AgTlSe2 (P-31m, trigonal) by B3LYP → cell volume 1474 Å³, number of atoms in the cell 24, volume per atom 61.40 Å³